| crystal | symmetry | method | result |
|---|---|---|---|
| Ra2YbWO6 | No. 225 | r2SCAN+U | cell volume V (40 atoms) 610.0 Å³ |
| Ba3MgCd3Au4 | No. 8 | PBEsol | cell volume V 575.9 Å³; number of atoms in the cell 22; volume per atom 26.18 Å³ |
| Er2Re3Co | P63/mmc | r2SCAN | cell volume V 210.2 Å³; number of atoms in the cell 12 |
| Pt9CdIn2 | No. 164 | MACE-MPA-0 (machine-learned potential) | cell volume V 199.4 Å³; number of atoms in the cell 12 |
| Pt2Ag5 | C2/m | EAM (force field) | cell volume V (14 atoms) 222.5 Å³ |
| rock-salt ZrS | - | PBE | cell volume V 142.9 Å³; number of atoms in the cell 8 |
| Na5AuSb2 | No. 166 | r2SCAN | cell volume V (hexagonal axes) 655.2 Å³; number of formula units Z 3 |
| Pt5Cu2Ga | Pbam | PET-OMAD-S (machine-learned potential) | cell volume V (Z = 2) 223.6 Å³; volume per atom 13.98 Å³ |